fergusonite yttrium niobate by r2SCAN => enthalpy of formation -3.5 eV per atom
AlAs0.8125Sb0.1875/In0.5625Al0.4375As on AlAs0.8125Sb0.1875(001) by HSE06+SOC => valence band lineup (AlAs0.8125Sb0.1875 measured from In0.5625Al0.4375As) -0.118 eV, calculated band gap of AlAs0.8125Sb0.1875 1.649 eV, calculated band gap of In0.5625Al0.4375As 1.337 eV
TmFe6Sn6 (P6/mmm, no. 191) by r2SCAN => spectral reflectance R(λ) at 450 nm 48 %, spectral reflectance R(λ) at 550 nm 52 %, spectral reflectance R(λ) at 633 nm 53 %, spectral reflectance R(λ) at 650 nm 53 %
ZnO2H2 (101) on top of ferroelectric orthorhombic HfO2 (100) by r2SCAN+rVV10 => ideal work of separation 1.30 J m-2, closest atomic contact across the interface 1.50 Å, interfacial dipole -1.00 eV
MnAsSe (Pmn21) by r2SCAN => d ln M/d ln V 0.64, bulk modulus 59.8 GPa
ordered YIr2Ga1.5Al0.5 (P-4m2, no. 115) by r2SCAN => average interband contribution to Im(ε) in the 800–2500 nm range 29
CePd2Sn4 (Cmcm, no. 63) by r2SCAN => enthalpy of formation -0.6 eV per atom
AgCuF6(11-20) slab (R-3, no. 148), 5.2 Å thin film by HSE06 => calculated band gap 2.0 eV
YBiS (P4/nmm, no. 129) by r2SCAN+rVV10 => DOS at the Fermi level (SOC included) 0.29 per eV per atom
USnTe4 (Imm2, no. 44) by r2SCAN+rVV10 => exfoliation energy 24.7 meV/Å², exfoliation energy E_exf (dispersion term omitted) 7.8 meV/Å²
terbium formate (R3m, no. 160), electron transport by HSE06 => Seebeck coefficient α for a doping density of 1e+18/cm³ at 900 K -726 μV K⁻¹, Seebeck coefficient α for a doping density of 1e+19/cm³ at 900 K -527 μV K⁻¹, Seebeck coefficient α for a doping density of 1e+20/cm³ at 900 K -331 μV K⁻¹, Seebeck coefficient α for a doping density of 1e+21/cm³ at 900 K -152 μV K⁻¹
Ca2ScGaS5 (Cmc21, no. 36) by r2SCAN => energy above hull (E_hull) 31 meV atom⁻¹, cohesive energy 4.78 eV per atom, mass density 3.11 g/cc